{"compound": "InAl4AsPSb3", "space_group": "Cm", "method": "DFT (LDA)", "remark": "doubtful: it includes the strain energy of another functional's geometry", "mixing enthalpy with respect to Cm InAl₄As₂Sb₃ and Cm InAl₄P₂Sb₃ [meV/atom]": 0.378}